Computed values

Q: What does r2SCAN with HSE06 band edges give for a Fe dopant on a Ga site in cubic GaAs?
A: The acceptor ionization energy (0/1−) is 0.65 eV and the trap depth Ec − Et (0/1−) is 0.70 eV.
Experiment gives GaAs (F-43m) a defect level above the valence band of 0.52 eV (for Fe, deep acceptor, Ga site) and a defect level below the conduction band of 0.85 eV (for Fe, 218 K, acceptor, substitutional, DLOS).

Q: What does HSE06 give for an As dopant on a Se site in 1T-SnSe2?
A: The trap level Et − Ev (3+/1+) is 0.84 eV, the trap depth Ec − Et (3+/1+) is 0.46 eV, the trap level Et − Ev (1+/1−) is 0.90 eV and the trap depth Ec − Et (1+/1−) is 0.41 eV.

Q: What does r2SCAN with HSE06 band edges give for Ca on Y's site in Y2(CO3)3 (space group I213) (remark: further charges may be stable)?
A: The acceptor ionization energy (0/1−) is 2.18 eV and the trap depth Ec − Et (0/1−) is 5.55 eV.

Task: estimate the r2SCAN with HSE06 band edges result for interstitial H in MgZn3S4 (space group P-43m).
Answer: trap level Et − Ev (1+/1−) 2.26 eV and trap depth Ec − Et (1+/1−) 1.31 eV

Q: What does HSE06 give for a vacancy on the N sublattice in C10H6N2O4 (space group #2) (atomic position 2i: 0.42, 0.03, 0.19)?
A: The trap level Et − Ev (1+/0) is 0.14 eV, the donor ionization energy (1+/0) is 2.70 eV, the acceptor ionization energy (0/1−) is 2.52 eV and the trap depth Ec − Et (0/1−) is 0.31 eV.

Task: estimate the r2SCAN with HSE06 band edges result for an Al dopant on a Be site in chalcopyrite BeSnAs2.
Answer: trap level Et − Ev (1+/0) 1.31 eV and donor ionization energy (1+/0) 0.03 eV

Task: estimate the DD-RSH-CAM result for a K dopant on a Ba site in clinobarylite (BaBe2Si2O7) (remark: further charges may be stable).
Answer: acceptor ionization energy (0/1−) 2.41 eV and trap depth Ec − Et (0/1−) 7.45 eV

Task: estimate the r2SCAN+rVV10 with HSE06 band edges result for an O dopant on a Sb site in ordered Ga0.75Al0.25Sb (space group #215) (remark: further charges may be stable).
Answer: trap level Et − Ev (1+/1−) 0.42 eV and trap depth Ec − Et (1+/1−) 0.64 eV

Q: What does r2SCAN with HSE06 band edges give for interstitial Ge in α-cristobalite GeO2 (remark: further charges may be stable)?
A: The trap level Et − Ev (4+/2+) is 0.62 eV, the trap depth Ec − Et (4+/2+) is 4.83 eV, the trap level Et − Ev (2+/0) is 3.92 eV and the trap depth Ec − Et (2+/0) is 1.53 eV.

Task: estimate the HSE06 result for Al vacancy in AgCd2AlS4 (space group I-42m) (remark: further charges may be stable).
Answer: trap level Et − Ev (3+/1+) 0.51 eV, trap depth Ec − Et (3+/1+) 1.96 eV, trap level Et − Ev (1+/1−) 1.09 eV, trap depth Ec − Et (1+/1−) 1.38 eV, trap level Et − Ev (1−/3−) 2.07 eV and trap depth Ec − Et (1−/3−) 0.41 eV

Task: estimate the r2SCAN result for As on Si's site next to N on O's site in α-quartz SiO2 (space group P3221).
Answer: trap level Et − Ev (1+/0) 0.79 eV

Task: estimate the DD-RSH-CAM result for a Mg dopant on a La site in RbLaW2O8 (space group #12).
Answer: trap level Et − Ev (3+/2+) 0.70 eV and trap depth Ec − Et (3+/2+) 6.00 eV